First-principles data

[r²SCAN+rVV10] skutterudite Ge3Ir2Se3: min. optical phonon freq. (Γ point) = 74 cm⁻¹, wavenumber of the highest vibrational mode at the Brillouin zone center with TO–LO splitting = 321 cm⁻¹, mean wavenumber of the polar vibrational modes = 171 cm⁻¹
[DFT (PBEsol)] Mg2Ta3Be12C10 in P4/mmm: min. optical phonon freq. (Γ point) = 72 cm⁻¹, ω_max(Γ) without LO-TO splitting = 949 cm⁻¹